Computed values

Crystal; Symmetry; Theory; Unit cell volume [Å³]; Number of atoms in the cell; Volume per atom [Å³]
SnSi2; Fm-3m; MACE-MPA-0 (machine-learned potential); 269.0; 12; 22.42